Formula & Symmetry & Method & Result & measured \\
\hline
BaO$_{3}$Ti & P6$_{3}$/mmc, #194 & r2SCAN shifted to the HSE06 gap & RI at 589 nm (polarization ⊥ c) 2.22; c-axis refractive index at 589 nm 2.31 & BaO3Ti (P4mm): refractive index 2.4 (at 500 nm, along c); BaO3Ti (tetragonal 4mm, P4mm): refractive index 2.41 (single crystal, at 633 nm, in the basal plane) \\
EuH$_{4}$Zn & Pnma, #62 & r2SCAN shifted to the HSE06 gap & refractive index n along [100] at λ = 589 nm 3.01; refractive index for 589 nm light polarised parallel to the b-axis 3.07; c-axis refractive index at 589 nm 2.86 & - \\
Ba$_{3}$Nb$_{4}$O$_{15}$Zr & P4bm, #100 & r2SCAN shifted to the HSE06 gap & RI at 589 nm (polarization ⊥ c) 2.21; c-axis refractive index at 589 nm 2.20 & - \\
MgFeAlCr3O8 & P1 & r2SCAN+U shifted to the HSE06 gap & principal index of refraction at λ = 589 nm with vibration direction 30° from c 2.05; refractive index at 589 nm in a direction 31° from the b axis 2.09; index of refraction at 33° to the a-axis for a wavelength of 589 nm 2.09 & - \\
Rb2Pa2NpSe6 & C2/m & r2SCAN+rVV10 shifted to the HSE06 gap & principal index of refraction at λ = 589 nm with vibration direction 28° from c 2.25; index of refraction at 12° to the a-axis for a wavelength of 589 nm 2.55; refractive index for 589 nm light polarised parallel to the b-axis 2.76 & - \\
Ag$_{2}$Br$_{6}$GeK$_{2}$ & C2/m, #12 & r2SCAN+rVV10 shifted to the HSE06 gap & principal index of refraction at λ = 589 nm with vibration direction 5° from c 2.13; refractive index for 589 nm light polarised parallel to the b-axis 2.16; n(589 nm) nearly ⊥ bc 2.26 & - \\
MgRaS$_{2}$ & Pmmn, #59 & r2SCAN+rVV10 shifted to the HSE06 gap & refractive index n along [100] at λ = 589 nm 2.20; refractive index for 589 nm light polarised parallel to the b-axis 2.22; c-axis refractive index at 589 nm 2.23 & - \\
C$_{12}$H$_{24}$CaCl$_{2}$N$_{6}$O$_{7}$ & C2, #5 & r2SCAN+rVV10 shifted to the HSE06 gap & principal index of refraction at λ = 589 nm with vibration direction 55° from c 1.57; refractive index for 589 nm light polarised parallel to the b-axis 1.68; index of refraction at 29° to the a-axis for a wavelength of 589 nm 1.71 & - \\
AlBaInTe$_{4}$ & P4/nbm, #125 & r2SCAN shifted to the HSE06 gap with spin–orbit coupling & RI at 589 nm (polarization ⊥ c) 2.91; c-axis refractive index at 589 nm 3.28 & - \\
AgCuO$_{4}$Sc$_{2}$ & P-6m2, #187 & r2SCAN shifted to the HSE06 gap & RI at 589 nm (polarization ⊥ c) 2.36; c-axis refractive index at 589 nm 2.21 & - \\
FO$_{2}$V & P1, #1 & r2SCAN shifted to the HSE06 gap & refractive index at 589 nm in a direction 41° from the b axis 2.15; index of refraction at 3° to the a-axis for a wavelength of 589 nm 2.34; principal index of refraction at λ = 589 nm with vibration direction 28° from c 2.63 & - \\
K$_{2}$O$_{2}$Pt & Cmc2$_{1}$, #36 & r2SCAN shifted to the HSE06 gap & refractive index n along [100] at λ = 589 nm 2.16; refractive index for 589 nm light polarised parallel to the b-axis 1.97; c-axis refractive index at 589 nm 1.95 & - \\